{"formula": "Na2LiSb (sodium lithium antimonide)", "sg": "P63/mmc", "case": "gap: HSE06, wavelength: 760, thickness: 500", "xc": "an independent-particle absorption spectrum (r2SCAN, shifted to HSE06's gap)", "calculated offset of the absorption edge above E_g [eV]": 0.10, "variation of the optical absorption onset with polarisation [eV]": 0.58}
{"formula": "Al3PAs2", "sg": "P3m1", "case": "+1% biaxial strain in the (10-10) plane", "xc": "PBEsol", "hole effective mass m_h* harmonically averaged over directions [m_0]": 0.273, "energy relative to the unstrained structure [meV per atom]": 2.010, "average in-plane stress (σ_xx + σ_yy)/2 (tensile > 0) [GPa]": 1.471}